First-principles data

When Y4PdNi2Zn (R-3m) is calculated with r2SCAN+rVV10, the cell volume V (hexagonal axes, 24 atoms) is 487.7 Å³ and the volume per atom is 20.32 Å³.

We ran LDA on PbTiO2Se (P4/mmm) and found that its conventional cell volume is 78.60 Å³ and its number of atoms in the cell is 5.

We ran HSE06 on Ti5Cu2Ni (I4/mmm) and found that its cell volume (16 atoms) is 234.5 Å³ and its volume per atom is 14.66 Å³.

When B5PS4 (P3m1) is calculated with HSE06, the volume of the conventional unit cell is 148.5 Å³ and the number of formula units Z is 1.

We ran HSE06+D3(BJ) on WSTe (Pm) and found that its unit cell volume (Z = 2) is 123.1 Å³ and its volume per atom is 20.51 Å³.

When In2GeSiO7 (Cm) is calculated with r2SCAN, the volume of the conventional unit cell is 273.9 Å³ and the number of formula units Z is 2.

We ran LDA on GaAlBi2 (P3m1) and found that its conventional cell volume is 125.8 Å³ and its number of formula units Z is 1.

When PbHg2ZnTe4 (Amm2) is calculated with PBEsol, the unit-cell volume (32 atoms) is 1138 Å³ and the volume per atom is 35.56 Å³.

When SrPd4Si2 (Cmmm) is calculated with r2SCAN, the unit cell volume (14 atoms) is 243.9 Å³ and the volume per atom is 17.42 Å³.

We ran r2SCAN+U+rVV10 on Mn2GeI6 (P-31m) and found that its unit cell volume is 310.8 Å³ and its number of formula units Z is 1.

We ran revTPSS on Sc2InN3 (P-3m1) and found that its volume of the unit cell (6 atoms) is 71.62 Å³ and its volume per atom is 11.94 Å³.

We ran vdW-DF-cx on tellurium disulfide (TeS2) (C2) (remark: doubtful: it relaxed to a cell whose proportions differ from the given one's by over 8%) and found that its unit cell volume is 147.0 Å³ and its number of formula units Z is 2.

When PtCo3Ti2Si2 (Pm) is calculated with PBEsol, the unit cell volume (Z = 1) is 100.7 Å³ and the volume per atom is 12.59 Å³.

When LaNiRuGe2 (P4/nmm) is calculated with PET-OMat-S (machine-learned potential), the conventional cell volume is 180.6 Å³, the number of atoms in the cell is 10 and the volume per atom is 18.06 Å³.

When Co4SiGe3 (R3) is calculated with PBE, the unit cell volume (hexagonal axes) is 289.3 Å³ and the number of formula units Z is 3.

We ran r2SCAN on tuite (TCP) and found that its cell volume (hexagonal axes, Z = 3) is 444.2 Å³.